Crystal	Symmetry	Case	Theory	Maximum S²σ/τ at 300 K [×10¹⁰ W/(m K² s)]	Maximum S²σ/τ at 600 K [×10¹⁰ W/(m K² s)]
Sc₂GeS₄	No. 62	free holes	r2SCAN with spin–orbit coupling	3.5	8.9